Computed values

According to r2SCAN meta-GGA, ScHf [Pmma, #51] has a phonon-limited resistivity at 300 K along the best direction in r2SCAN of 64.51 μΩ cm, a ratio of the highest to the lowest resistivity by direction in r2SCAN of 1.21, a phonon-limited resistivity at 77 K by Ziman's formula in r2SCAN of 12.25 μΩ cm, a rise of the phonon-limited resistivity with temperature at 300 K in r2SCAN of 0.357 % per K, a Drude lifetime of the electrons at 300 K in r2SCAN of 7.3 fs and a plasma energy in r2SCAN of 3.07 eV.
According to r2SCAN meta-GGA, ScMgB4 [P6/mmm] has a phonon-limited resistivity at 300 K along the best direction in r2SCAN of 9.44 μΩ cm, a ratio of the highest to the lowest resistivity by direction in r2SCAN of 1.71, a phonon-limited resistivity at 77 K by Ziman's formula in r2SCAN of 0.36 μΩ cm, a rise of the phonon-limited resistivity with temperature at 300 K of 0.552 % per K, a Drude lifetime of the electrons at 300 K in r2SCAN of 20.2 fs and a plasma energy in r2SCAN of 4.71 eV.